Simulation summary

* F$_2$O$_6$P$_2$Se in P-3: rVV10 lowest q = 0 optical phonon frequency ν$_{opt}$ (minus sign if imaginary) 46.80 cm^-1
* Co$_2$NiRh$_5$ in I4/mmm: r2SCAN Co–Rh nearest-neighbor distance 2.62 angstrom, Ni–Rh nearest-neighbor distance 2.62 angstrom, distance between nearest rhodium atoms 2.62 angstrom
* C$_2$N$_5$Nb$_6$Zr in Imm2: HSE06 calculated band gap 0.00 eV
* BrClPd in P2$_1$/c: r2SCAN+rVV10 ΔE$_{hull}$ 13 meV/atom, crystal binding energy relative to isolated atoms 2.96 eV/atom, mass per unit volume 5.04 g/cm^3
* Zr4InGeN2 in P-6m2: r2SCAN average volume of zirconium atoms by Bader partitioning 14.3 Å3, average volume of indium atoms by Bader partitioning 27.5 Å3, average volume of germanium atoms by Bader partitioning 23.5 Å3, average volume of nitrogen atoms by Bader partitioning 12.6 Å3
* AgNaSe in Pnma: r2SCAN V$_{zz}$ at the Na nucleus -0.072 ×10²¹ V/m², asymmetry parameter of the electric field gradient at Na 0.34, magnitude of the Na quadrupole coupling constant 0.181 MHz, highest zero-field quadrupole resonance frequency of the Na nuclei 0.092 MHz, V$_{zz}$ at the Ag nucleus -2.05 ×10²¹ V/m², asymmetry parameter of the electric field gradient at Ag 0.49
* PtSeSn in Pca2$_1$: r2SCAN effective mass of electrons 0.18 m0
* RbS$_2$Sc in R-3m: r2SCAN phonon cutoff frequency 369 cm^-1, highest Γ-point LO phonon wavenumber 369 cm^-1, average phonon frequency 184 cm^-1, Debye temperature Θ$_D$ based on the mean phonon frequency ⟨ω⟩ 352 K, largest frequency gap in the phonon band structure 0 cm^-1, zero-point energy 34.1 meV/atom
* Na$_2$S$_5$Si$_2$ in Cmcm: r2SCAN mean phonon frequency ⟨ω⟩ for Na atoms 111 cm^-1, mean phonon frequency ⟨ω⟩ for Si atoms 398 cm^-1, mean phonon frequency ⟨ω⟩ for S atoms 245 cm^-1
* Cs$_4$Ga$_{12}$HgP$_4$Sb$_6$ in R-3: HSE06 calculated min. direct gap 0.26 eV
* film of NiSb$_2$(110) on Ta(110): r2SCAN+rVV10 W$_{sep}$ 3.39 J/m2, minimum atom–atom distance between film and substrate 2.60 angstrom, V$_{CPD}$ -0.215 eV
* Ca2MgO3 in P-3m1: r2SCAN shear modulus 83.2 GPa, Young's modulus 205 GPa, negative ratio of transverse to axial strain 0.23, mass per unit volume 3.45 g/cm^3, bulk modulus (K) 129 GPa, universal anisotropic index 0.13
* betaII-Li$_2$MnO$_4$Si: r2SCAN+U magnitude of the Mn quadrupole coupling constant 27.3 MHz, highest zero-field quadrupole resonance frequency of the Mn nuclei 7.83 MHz, V$_{zz}$ at the Si nucleus 0.28 ×10²¹ V/m², asymmetry parameter of the electric field gradient at Si 0.71
* Ca$_7$Ge$_3$N$_2$ in Cmmm: HSE06 calculated band gap 0.00 eV
* Ti$_{33.33}$O$_{66.67}$ glass, O-site N (N$_{O}$), mean over sites: HSE06 (remark: this method failed its lab check; a learned potential made the glass) ε(0/+1) − E$_v$ 2.87 eV, E$_c$ − ε(0/+1) 1.37 eV, ε(−1/0) − E$_v$ 1.92 eV, E$_c$ − ε(−1/0) 2.32 eV, ε(−1/+1) − E$_v$ 2.40 eV, E$_c$ − ε(−1/+1) 1.84 eV
* SrTe$_8$Y$_6$ in Fm-3m: r2SCAN+rVV10 mean net atomic charge of Sr from Bader analysis 1.39 e, mean net atomic charge of Y from Bader analysis 1.71 e, mean net atomic charge of Te from Bader analysis -1.46 e
* ordered Cd$_{0.2}$Zn$_{0.8}$Te$_{0.8}$S$_{0.2}$ in Imm2: r2SCAN+rVV10 ΔE$_{hull}$ 28 meV/atom, crystal binding energy relative to isolated atoms 2.71 eV/atom, mass per unit volume 5.56 g/cm^3, energy of formation including the spin-orbit interaction -0.583 eV/atom
* Al$_7$Gd$_8$O$_{24}$Si in P-1: r2SCAN ΔE$_f$ -3.49 eV/atom
* film of CaSi on Si(001), with interfacial Ir: r2SCAN interfacial energy per unit area (γ$_{int}$) 0.40 J/m2
* Ga$_3$RhSi$_2$Y$_3$ in P-62m: r2SCAN bulk modulus B$_0$ 102 GPa
* Au$_3$Bi$_4$Sm$_3$ in I-43d, interstitial Bi (Bi$_{i}$), in the growth that favours it most: r2SCAN+rVV10 with HSE06 band edges E$_{form}$ at the VBM (q = +5) 1.93 eV, E$_{form}$ at the VBM (q = +4) 2.00 eV, E$_{form}$ at the VBM (q = +3) 1.74 eV, E$_{form}$ at the VBM (q = +2) 2.10 eV, E$_{form}$ at the VBM (q = +1) 2.50 eV, E$_{form}$ at the VBM (q = 0) 3.27 eV
* InPaPt$_2$ in P6$_3$/mmc: r2SCAN ΔE$_f$ -0.91 eV/atom
* CsHoS2 in R-3m: r2SCAN+rVV10 shifted to the HSE06 gap refractive index in the long-wavelength limit 2.17, high-frequency relative permittivity 4.73, n(589 nm) 2.27, optical birefringence (λ → ∞) 0.051, Δn at 589 nm 0.064, Abbe's number 16
* ordered Sn$_{0.1}$Ge$_{0.3}$Si$_{0.6}$ in I-4m2: PET-OMAD-S (machine-learned potential) average volume per atom 22.0 Å³ per atom